Computed values

MEAM (force field) predicts that Ti6Ni7 (R-3m, No. 166) has a cell volume (hexagonal axes) of 529.3 Å³ and a number of formula units Z of 3. DFT-PBE gives ordered Hg0.5Zn0.5Te (R3m, No. 160) a volume of the conventional unit cell (hexagonal axes) of 397.0 Å³ and a number of atoms in the cell of 12.